Li₂BaV₂O₇ (R32)
functional: r2SCAN + SOC
magnitude of the valence-band spin splitting: 6 meV
conduction band spin-splitting energy: 11 meV
SOC-induced spin-splitting parameter α (conduction band): 0.16 eV Å